Calculated properties

Calculations on the (N_i + Si_Ga) complex in gallium mononitride with HSE06 hybrid DFT (remark: shallow levels aren't counted) yield a highest stable q of 2 e and a minimum stable charge of 0 e. Calculations on the S_O defect in β-gallium sesquioxide with HSE06 hybrid DFT (remark: S_O(+4) may not be converged; the host may rearrange around S_O(+4); shallow levels aren't counted) yield a highest stable q of 4 e. With HSE06 hybrid DFT, we obtain for the (H_i + V_Ga) complex in gallium monophosphide (remark: shallow levels aren't counted) a highest stable q of 0 e and a minimum stable charge of -2 e. Calculations on the (V_Al + Si_Al) complex in sapphire (aluminum(III) oxide) with HSE06 hybrid DFT (remark: Si_Al–v_Al(+3) can rearrange into a lower defect; the host may rearrange around Si_Al–v_Al(+3); Si_Al–v_Al can rearrange into a lower defect; shallow levels aren't counted) yield a highest stable q of 3 e. Calculations on Sr on Hf's site next to Y on Zr's site in HfZrO4 (space group Pc) (an ordered alloy) with HSE06 hybrid DFT (remark: the host may rearrange around Sr_Hf–Y_Zr(+1); shallow levels aren't counted) yield a highest stable q of 1 e.